With r2SCAN+D3(BJ)-ATM, we obtain for P substituting for Te in PtK2Te2 (C2/m) (sublattice concentration 1/14) a net spin moment of the cell of 1 μB and a largest spin moment on one atom of 0.295 μB. Calculations on Ga3Pd2Y (P6/mmm) with DFT-r2SCAN yield a states at the Fermi level of 0.32 per eV per atom. With r2SCAN with HSE06 band edges, we obtain for N on O's site in InGa3O6 (P-1) (site 2i at 0.46 0.35 0.93, in the growth that favours it most) a formation energy with Fermi level at valence band top (charge +1) of 1.83 eV, a formation energy with Fermi level at valence band top (charge 0) of 2.90 eV and a formation energy with Fermi level at valence band top (charge -1) of 4.77 eV. With DFT-r2SCAN, we obtain for BaRhO3 (P63/mmc) a formation energy of -1.86 eV per atom. Calculations on V3InCd2Ag2O12 (Cc) with DFT-r2SCAN yield a shear modulus of 25 GPa and a Young's modulus of 70 GPa. With the study of a defect (r2SCAN+rVV10, against HSE06's band edges), we obtain for Fe on W's site in 2H-WS2 (P63/mmc) a defect's formation energy in mid-gap, under the growth that favours it of 2.22 eV. Calculations on Ti3Ir2Zn (P4/mmm) with DFT-r2SCAN yield a formation energy of -0.67 eV per atom. With DFT-r2SCAN, we obtain for Na4NiPtO4 (Pmmm) a magnetic moment of 0.00 μB per atom. With DFT-r2SCAN, we obtain for Al12CuCo4 (C2/m) a volume of 13.8 Å³ per atom. With DFT-r2SCAN, we obtain for Hf2GeP (P63/mmc) a states at Fermi level with spin-orbit coupling of 0.55 per eV per atom. With DFT-r2SCAN, we obtain for Pd4MgLa2Sb3 (P-4m2) a mean interband ε2 from 800 to 2500 nm of 27. Calculations on Fe migration by the interstitial mechanism in HfSiO4 (zircon-type, charge +3, unpaired electrons: 5) with RPA+ on r2SCAN's orbitals (remark: this method missed its lab check) yield a migration barrier (along [0 0 1]) of 0.40 eV. Calculations on Ge on the Be site in CdBeGe2P4 (I-4) with r2SCAN with HSE06 band edges (remark: further charges may be stable) yield a transition level above valence band (+2/+1) of 0.95 eV, a transition level below conduction band (+2/+1) of 0.77 eV, a transition level above valence band (+1/0) of 1.27 eV and a transition level below conduction band (+1/0) of 0.44 eV. Calculations on Cs8OI3Br3 (R-3m) with r2SCAN+rVV10 yield a quadrupole coupling size (I) of 55.7 MHz, a highest NQR line (I) of 16.3 MHz, a field gradient Vzz (Br) of 1.62 ×10²¹ V/m², a field gradient's asymmetry (Br) of 0.13, a quadrupole coupling size (Br) of 12.1 MHz and a highest NQR line (Br) of 6.06 MHz. With r2SCAN with HSE06's shift, we obtain for amorphous Ge33Ga17Se50 (remark: a learned potential made the glass) a refractive index at 1550 nm of 3.489. With DFT-HSE06, we obtain for ordered Hg0.75Cd0.25S (Pmn21) a calculated least direct gap of 0.89 eV, a calculated band gap with spin-orbit coupling of 0.87 eV and a calculated least direct gap with spin-orbit coupling of 0.87 eV. Calculations on AuPd6Ba2Ge (C2/m) with DFT-r2SCAN yield an interband ε2 (0.5 eV) of 22, an interband ε2 (0.75 eV) of 23, an interband ε2 (1 eV) of 18, an interband ε2 (1.25 eV) of 15, an interband ε2 (1.5 eV) of 21 and an interband ε2 (2 eV) of 20. Calculations on C6Al2Cl10N2S4 (P-1) (under an applied pressure of 0.5 GPa) with BEEF-vdW yield a hole mass (harmonic mean over directions) of 2.920 m_e. With r2SCAN+SOC, we obtain for C6H14N4O6 (P21/c) a valence spin splitting of 0.00 meV, a valence spin splitting coefficient α of 0.00 eV Å, a conduction spin splitting of 0.00 meV and a conduction spin splitting coefficient α of 0.00 eV Å. With DFT-PBEsol, we obtain for NiVF6 (R-3) (remark: not the ground state) a lowest optical phonon at the zone centre (negative if imaginary) of 113.2 cm⁻¹. With DFT-r2SCAN, we obtain for Sc3CS2 (Immm) a field gradient Vzz (C) of 1.45 ×10²¹ V/m², a field gradient's asymmetry (C) of 0.15, a field gradient Vzz (S) of 1.60 ×10²¹ V/m², a field gradient's asymmetry (S) of 0.35, a quadrupole coupling size (S) of 2.68 MHz and a highest NQR line (S) of 1.37 MHz. Calculations on the Be 1s core level of chalcopyrite BeGeAs2 (reference: beryllium, in space group 194) with DFT-r2SCAN yield a binding energy from the valence band top of 111.61 eV, a binding energy shift of -0.19 eV, an initial state part of the shift of -0.18 eV and a screening part of the shift of -0.01 eV. Calculations on PdCdCuO4 (Imma) with r2SCAN shifted to the HSE06 gap yield a calculated onset above band gap of 0.64 eV, an onset of direct absorption at 10 per μm of 2.93 eV, a direct absorption at 589 nm of 0.00 per μm and an efficiency of an ideal solar cell 0.5 μm thick by direct absorption of 9.2 %. Calculations on Al4N2AsSb (Pmm2) (biaxially strained by -2% in the (100) plane) with r2SCAN-L yield a calculated band gap of 0.00 eV.